{"formula": "TiNi3PtAl", "sg": "I4/mmm", "xc": "r²SCAN", "G-modulus [GPa]": 105, "E [GPa]": 270}
{"formula": "ilmenite NiTiO3", "sg": "R-3", "xc": "PBE0", "calculated band gap E_g [eV]": 5.18}
{"formula": "LaAg2GaAl", "sg": "P4/nmm", "xc": "r²SCAN", "magnitude of the Ga quadrupole coupling constant [MHz]": 22.7, "highest NQR transition frequency for Ga [MHz]": 11.3, "V_zz at the Al nucleus [×10²¹ V/m²]": 0.19, "(V_xx − V_yy)/V_zz at the Al site": 0.00, "magnitude of the Al quadrupole coupling constant [MHz]": 0.656, "highest NQR transition frequency for Al [MHz]": 0.197}
{"formula": "Ca5Sm2Rh", "sg": "C2/m", "case": "(100) surface", "xc": "r²SCAN", "surface formation energy [J/m2]": 0.46}
{"formula": "TiV3N4", "sg": "Pm-3m, No. 221", "xc": "r²SCAN", "formation energy from the elements [eV/atom]": -1.43}
{"formula": "Ag2HfIrO5", "sg": "Pm, No. 6", "xc": "r²SCAN", "mass per unit volume [g/cm3]": 9.26, "decomposition energy ΔE_d (compound minus competing phases) [meV per atom]": 65, "E_coh [eV/atom]": 5.28, "density of states at the Fermi energy [per eV per atom]": 0.16}
{"formula": "In8As7P", "sg": "F-43m", "case": "In 3d core level, reference: indium, in space group 139", "xc": "r²SCAN", "VBM-referenced binding energy (BE) [eV]": 443.93, "core-level shift (CLS) [eV]": 0.03, "initial-state contribution to the core-level shift [eV]": -0.50, "screening contribution to the core-level shift [eV]": 0.53}
{"formula": "MnCo5Ge3(0001) surface", "sg": "P63/mcm, No. 193", "xc": "r²SCAN", "surface formation energy [J/m2]": 1.13}
{"formula": "Ge0.1875Si0.8125/Ge0.375Si0.625 grown on Si(001)", "xc": "HSE06+SOC", "electron barrier from Ge0.1875Si0.8125 into Ge0.375Si0.625 [eV]": 0.070, "hole barrier from Ge0.1875Si0.8125 into Ge0.375Si0.625 [eV]": -0.194, "calculated band gap E_g of Ge0.1875Si0.8125 [eV]": 0.980, "calculated band gap E_g of Ge0.375Si0.625 [eV]": 0.856}
{"formula": "FrAuH2", "sg": "R-3m", "xc": "r²SCAN+rVV10", "ab-plane effective electron mass [mₑ]": 0.39, "m_e*[001] [mₑ]": 0.35}
{"formula": "CsSnBi", "sg": "P3m1, No. 156", "xc": "r²SCAN+rVV10", "cell volume per atom [Å³ per atom]": 42.5}
{"formula": "LiTaPtCd", "sg": "F-43m, No. 216", "xc": "PBEsol on HSE06 bands+SOC", "one-third of the trace of the electron mobility tensor at room temperature [cm2/V·s]": 31.00, "300 K hole mobility μ_p, avg. over crystal directions [cm2/V·s]": 332.3}
{"formula": "LuCrO4", "sg": "I4122, No. 98", "xc": "r²SCAN+U shifted to the HSE06 gap", "calculated absorption onset relative to the band gap [eV]": 0.38, "direct-transition absorption onset at α = 10 × 10⁴ cm⁻¹ [eV]": 2.27, "α_dir(589 nm) [per μm]": 0.00, "theoretical maximum power conversion efficiency of a 0.5 μm thick solar cell from direct absorption [%]": 10.4}
{"formula": "AuNCO", "sg": "Pm, No. 6", "xc": "rev-vdW-DF2", "remark": "without LO-TO splitting", "highest phonon wavenumber at q = 0 (without LO–TO splitting) [cm^-1]": 2114}
{"formula": "Ba2Au2In", "sg": "C2/c", "xc": "r²SCAN", "σ_abs/V for a small spherical nanoparticle in water at λ = 400–700 nm [μm²/μm³]": 34, "σ_abs/V for a small spherical nanoparticle in water at λ = 700–1350 nm [μm²/μm³]": 5.7}
{"formula": "HfB12 (110) [Fm-3m]/CdZnTe2 (100) [P-4m2] [zincblende (110)]", "xc": "r²SCAN+rVV10", "remark": "this method failed a lab check: work of separation", "ideal work of separation (W_sep) [J/m2]": 1.24}